Computed values

## K₂Cu(C₂O₄)₂·4H₂O (P2₁/c, monoclinic)
r2SCAN+rVV10 results
total magnetic moment per atom: 0.04 μB/atom

## RhGaSr₃O₆ (R3̄c, rhombohedral)
r²SCAN results
abs(CQ) for Ga: 16.5 MHz
position of the highest-frequency peak in the gallium NQR spectrum: 8.24 MHz
EFG Vzz (Rh): 2.98 ×10²¹ V/m²
rhodium electric field gradient (EFG) asymmetry parameter: 0.00
EFG Vzz (O): -6.41 ×10²¹ V/m²
oxygen electric field gradient (EFG) asymmetry parameter: 0.77